## Al₂AsSb (#115)
PBEsol+D3(BJ) results
unit cell volume: 100.7 Å³
number of formula units Z: 1
volume per atom: 25.18 Å³

## stannite CdAg₂GeSe₄ (#121)
DFT-r2SCAN results
unit cell volume: 423.2 Å³
number of formula units Z: 2

## ZnAg₂MgBa (#44)
DFT-PBEsol results
unit cell volume (Z = 2): 236.2 Å³

## Zr₄GeC₂ (#63)
DFT-r2SCAN results
unit cell volume (28 atoms): 458.4 Å³

## Sr2NbMoO6 (P21/c)
r²SCAN+U results
unit cell volume: 262.2 Å³
number of atoms in the cell: 20

## SnGe₃ (#160)
PET-OMAD-S (machine-learned potential) results
unit cell volume (hexagonal axes): 308.4 Å³
number of formula units Z: 3

## AtBr3 (Cmc21)
rev-vdW-DF2 results
unit cell volume: 583.4 Å³
number of atoms in the cell: 16
volume per atom: 36.46 Å³

## PdPt4 (C2/m)
PET-OMat-S (machine-learned potential) results
unit cell volume: 155.3 Å³
number of formula units Z: 2

## PtRh₄Si₂ (#166)
DFT-r2SCAN results
unit cell volume (hexagonal axes, 21 atoms): 301.2 Å³
volume per atom: 14.34 Å³

## PdSr₃ (#14)
r²SCAN+rVV10 results
unit cell volume (16 atoms): 621.0 Å³
volume per atom: 38.81 Å³

## Zn₄Cu₄AsP₃ (#215)
SevenNet-0 (machine-learned potential) results
unit cell volume: 187.6 Å³
number of formula units Z: 1

## Pb₄Sr₂Sb₃As (#8)
PET-OMAD-S (machine-learned potential) results
unit cell volume: 655.3 Å³
number of formula units Z: 2
volume per atom: 32.77 Å³

## Ir₂Sr₂O₇ (#74)
DFT-r2SCAN results
unit cell volume (44 atoms): 571.6 Å³

## InCa₂ (#36)
MACE-MPA-0 (machine-learned potential) results
remark: doubtful: it relaxed to a cell whose proportions differ from the given one's by over 8%
unit cell volume: 408.9 Å³
number of formula units Z: 4

## PmHCl₂ (#160)
optB86b-vdW results
unit cell volume (hexagonal axes): 250.8 Å³
number of formula units Z: 3

## Hg₅S₃SeTe (#160)
Stillinger-Weber (force field) results
unit cell volume (hexagonal axes): 815.1 Å³
number of formula units Z: 3

## Hf₃Te₂Se (#155)
DFT-r2SCAN results
unit cell volume (hexagonal axes, Z = 3): 396.4 Å³
volume per atom: 22.02 Å³

## Ta₃BaO₆ (#160)
DFT-r2SCAN results
unit cell volume (hexagonal axes): 373.1 Å³
number of atoms in the cell: 30
volume per atom: 12.44 Å³

## PtCe (#63)
PET-OMat-S (machine-learned potential) results
unit cell volume: 188.8 Å³
number of formula units Z: 4

## Al₈Hg₆PbTe₂₀ (#82)
DFT-r2SCAN results
unit cell volume (Z = 2): 2355 Å³

## BaYPd2Ga2 (P-3m1)
DFT-PBEsol results
unit cell volume: 135.6 Å³
number of formula units Z: 1

## PbAlAg₄Sr₂Ge₂ (#5)
DFT-HSE06 results
unit cell volume: 464.3 Å³
number of formula units Z: 2

## Sn₂Ge₉C (#156)
DFT-r2SCAN results
unit cell volume (12 atoms): 276.2 Å³

## Pb4SeTe3 (Cmmm)
DFT-r2SCAN results
unit cell volume: 536.3 Å³
number of formula units Z: 2

## CaLi₆Cl₈ (#225)
DFT (LDA) results
unit cell volume: 1037 Å³
number of formula units Z: 4
volume per atom: 17.29 Å³

## W₂Ta₃C₅ (#166)
DFT-r2SCAN results
unit cell volume (hexagonal axes, 30 atoms): 325.7 Å³
volume per atom: 10.86 Å³

## Bi₂PtNi (#164)
DFT-PBEsol results
unit cell volume: 83.01 Å³
number of formula units Z: 1
volume per atom: 20.75 Å³

## CdAgRhSi (#216)
DFT-r2SCAN results
unit cell volume (Z = 4): 251.8 Å³

## Rh₃V (#194)
DFT-PBEsol results
unit cell volume (8 atoms): 105.7 Å³

## AlIn₃N₃P (#156)
DFT-HSE06 results
unit cell volume (Z = 1): 131.8 Å³

## Cs₂TeCl₄I₂ (#139)
DFT-r2SCAN results
unit cell volume: 679.0 Å³
number of formula units Z: 2
volume per atom: 37.72 Å³

## C₅H₄N₂O₃Se₂ (#2)
rVV10 results
unit cell volume: 376.0 Å³
number of atoms in the cell: 32